DFT results

Compound  Symmetry  measured  Theory  net spin moment [μ_B/atom]
GeHgLi2O4  No. 121  -  r2SCAN meta-GGA  0.00
FeN4  No. 2  -  r2SCAN meta-GGA  0.00
B4HfW2  No. 71  -  GGA-PBEsol  0.00
MoSiV  No. 216  -  PBE+rVV10L  0.35
H3NaPdSr  No. 44  -  r2SCAN meta-GGA  0.00
BaF6Pb2  No. 139  -  r²SCAN+rVV10  0.00
BiIS  No. 216  -  r2SCAN meta-GGA  0.00
BGa3O6  No. 62  -  r2SCAN meta-GGA  0.00
Ba2SrTeO6  R-3  -  HSE06 hybrid DFT  0.00
CoNi  No. 166  CoNi (Fm-3m): saturation moment per atom 1.2 μB (extrapolated to 0 K and infinite field, magnetic induction)  r2SCAN meta-GGA  1.28
CoEuGa2  No. 63  -  r2SCAN meta-GGA  1.61
BiLa3Se3  No. 221  -  r²SCAN+rVV10  0.00